RbCu2PaS4 (space group No. 40); r2SCAN; ρ 4.39 g/cm^3; energy above the convex hull of competing phases 286 meV/atom; cohesive energy E_c 4.37 eV/atom
MnCuAu2 (space group No. 123); r2SCAN; ħω_p (intraband, unscreened) 7.68 eV; minimum principal-axis bare plasma energy ħω_p,min 7.57 eV; localised surface plasmon Q factor (−ε_1/ε_2) for 633 nm light 0.87; opaque-surface solar absorptance α_sol 28 %; luminous transmittance T_lum for a 10 nm thin film 42 %; width of the hyperbolic frequency range 0.00 eV